First-principles data

When InSnTe [R-3m, rhombohedral] (at 300 K) is calculated with r2SCAN+rVV10, the frequency at which the normalised accumulated lattice thermal conductivity reaches 50% is 28 cm^-1 and the frequency at which the normalised accumulated lattice thermal conductivity reaches 90% is 55 cm^-1. When Sr2ScGaS5 [Cmc2_1, orthorhombic] (at 600 K) is calculated with r²SCAN, the frequency at which the normalised accumulated lattice thermal conductivity reaches 50% is 47 cm^-1 and the frequency at which the normalised accumulated lattice thermal conductivity reaches 90% is 157 cm^-1. When CsYCdSe3 [Cmcm, orthorhombic] (at 600 K) is calculated with r2SCAN+rVV10, the frequency at which the normalised accumulated lattice thermal conductivity reaches 50% is 41 cm^-1 and the frequency at which the normalised accumulated lattice thermal conductivity reaches 90% is 139 cm^-1. We ran r²SCAN on ScHfTaO6 [P42nm] (at 300 K) and found that its frequency at which the normalised accumulated lattice thermal conductivity reaches 50% is 69 cm^-1 and its frequency at which the normalised accumulated lattice thermal conductivity reaches 90% is 192 cm^-1. We ran r²SCAN on Mg3MnN4 [Pmn2_1, orthorhombic] (at 300 K) and found that its frequency at which the normalised accumulated lattice thermal conductivity reaches 50% is 96 cm^-1 and its frequency at which the normalised accumulated lattice thermal conductivity reaches 90% is 218 cm^-1. When Ca2MnSbO6 [P2_1/m, monoclinic] (at 600 K) is calculated with r2SCAN+U, the frequency at which the normalised accumulated lattice thermal conductivity reaches 50% is 74 cm^-1 and the frequency at which the normalised accumulated lattice thermal conductivity reaches 90% is 352 cm^-1. When TaNi3 [Pmmn, orthorhombic] (at 300 K) is calculated with r²SCAN, the frequency at which the normalised accumulated lattice thermal conductivity reaches 50% is 85 cm^-1 and the frequency at which the normalised accumulated lattice thermal conductivity reaches 90% is 198 cm^-1. When NaSr3Gd(PO4)3F [P-3, trigonal] (at 300 K) is calculated with r²SCAN, the frequency at which the normalised accumulated lattice thermal conductivity reaches 50% is 47 cm^-1 and the frequency at which the normalised accumulated lattice thermal conductivity reaches 90% is 146 cm^-1. We ran r²SCAN on YZnPO [R-3m, rhombohedral] (at 600 K) and found that its frequency at which the normalised accumulated lattice thermal conductivity reaches 50% is 59 cm^-1 and its frequency at which the normalised accumulated lattice thermal conductivity reaches 90% is 137 cm^-1. When Ba2YCr3O7 [Pmmm, orthorhombic] (at 600 K) is calculated with r2SCAN+U, the frequency at which the normalised accumulated lattice thermal conductivity reaches 50% is 80 cm^-1 and the frequency at which the normalised accumulated lattice thermal conductivity reaches 90% is 366 cm^-1. When Ba3Er2Cu2PtO10 [C2/m] (at 300 K) is calculated with r²SCAN, the frequency at which the normalised accumulated lattice thermal conductivity reaches 50% is 48 cm^-1 and the frequency at which the normalised accumulated lattice thermal conductivity reaches 90% is 150 cm^-1. When CaAs2O6 [P6_3/mcm, hexagonal] (at 300 K) is calculated with r²SCAN, the frequency at which the normalised accumulated lattice thermal conductivity reaches 50% is 96 cm^-1 and the frequency at which the normalised accumulated lattice thermal conductivity reaches 90% is 268 cm^-1.